Computed values

formula, symmetry, functional, V_0 (RPA) [A^3/atom]
MnTh2N3, "Immm, No. 71", the RPA on the volume (on r2SCAN's orbitals), 14.28